First-principles data

Al₄Ga₂Zn (R-3m) by DFT-r2SCAN => field gradient Vzz (Zn) -2.38 ×10²¹ V/m², field gradient's asymmetry (Zn) 0.00, quadrupole coupling size (Zn) 7.02 MHz, highest NQR line (Zn) 2.11 MHz, field gradient Vzz (Ga) -3.27 ×10²¹ V/m², field gradient's asymmetry (Ga) 0.00
O₅SeW (Cc) by DFT-r2SCAN (remark: signs depend on the cell's orientation) => Pockels coefficient (r51) -6.61 pm/V, Pockels coefficient (r21) 4.84 pm/V, Pockels coefficient (r62) 4.52 pm/V, Pockels coefficient (r42) -1.01 pm/V
Au8GaSi2 (C2/m) by DFT-r2SCAN => states at the Fermi level 0.25 per eV per atom
Ti5Fe3 (P4/mmm) by DFT-r2SCAN => shear modulus 83.0 GPa, Young's modulus 212 GPa, Poisson ratio 0.28, density 6.16 g/cm³, hydrostatic bulk modulus 160 GPa, universal anisotropy index 0.34
AgF₆Te (Fm-3m) by PET-MAD-S 1.6 (machine-learned potential) => lowest optical phonon at the zone centre (negative if imaginary) 35.47 cm⁻¹
La5Au3Al17 (I4mm) by DFT-r2SCAN => electrons per atom (filled shells, La 5d) 2.3, band centre from the Fermi level (filled shells, La 5d) -2.43 eV, electrons per atom (filled shells, La 4f) 0.2, band centre from the Fermi level (filled shells, La 4f) -1.62 eV, electrons per atom (filled shells, Au 5d) 9.5, band centre from the Fermi level (filled shells, Au 5d) -5.87 eV
NiSiTa (F-43m), at a pressure of 20 GPa by MACE-MPA-0 (machine-learned potential) => lowest optical phonon at the zone centre (negative if imaginary) 241.9 cm⁻¹
SrZrAg2Zn2 (P-3m1) by DFT-r2SCAN => density of states within about 0.2 eV of the Fermi level 0.654 states/eV per atom, Drude plasma energy (mean over directions) 4.120 eV, Drude plasma energy (in the basal plane) 4.837 eV, resistivity times mean free path, ρλ (mean over directions) 14.83 10⁻¹⁶ Ω m², resistivity times mean free path, ρλ (in the basal plane) 11.00 10⁻¹⁶ Ω m²
AlIn₅P₄Sb₂ (Pm) by PET-OMAD-S (machine-learned potential) => shear modulus (Hill average) 25.11 GPa, Young's modulus (Hill average) 65.62 GPa, Poisson's ratio (Hill average) 0.306, Vickers hardness (empirical estimate) 3.792 GPa, longitudinal speed of sound in a polycrystal 4.286 km/s, transverse speed of sound in a polycrystal 2.264 km/s
CuO₆SrTe₂ (C2/c) by DFT-r2SCAN => rms displacement along one axis at 0 K (Sr) 0.044 Å, rms displacement along one axis at 0 K (Cu) 0.044 Å, rms displacement along one axis at 0 K (Te) 0.037 Å, rms displacement along one axis at 0 K (O) 0.065 Å
(2-1-12)-oriented CN₂Ta₆ surface (P312) by DFT-PBEsol => surface energy 3.2 J/m²
L10 NiPt by DFT-r2SCAN => electrons per atom (filled shells, Ni 3d) 8.7, band centre from the Fermi level (filled shells, Ni 3d) -2.04 eV, electrons per atom (filled shells, Pt 5d) 9.0, band centre from the Fermi level (filled shells, Pt 5d) -3.72 eV
InNi₃Se₂Sn (R-3m) by DFT-HSE06 => theoretical band gap 0.0 eV
AlFe₁₄Pb (Cmmm) by DFT-PBEsol => volume 12 Å³ per atom
wurtzite beryllium telluride, temperature: 300 by Boltzmann equation in r2SCAN => mean lattice thermal conductivity at 300 K by the Boltzmann equation in r2SCAN 60.28 W/(m K), lattice thermal conductivity in r2SCAN at 300 K in the worst direction 58.2 W/(m K), ratio of the best direction's lattice thermal conductivity to the worst's at 300 K by the Boltzmann equation in r2SCAN 1.05, mean width of the phonons, as a share of their frequency, at 300 K by the Boltzmann equation in r2SCAN 0.25 %, share of the lattice thermal conductivity that is tunnelling between modes at 300 K by the Boltzmann equation in r2SCAN 0.04 %
B3 aluminum antimonide by r2SCAN+rVV10 shifted to the HSE06 gap => direct absorption at 589 nm 0.00 per μm, efficiency of an ideal solar cell 0.5 μm thick by direct absorption 10.1 %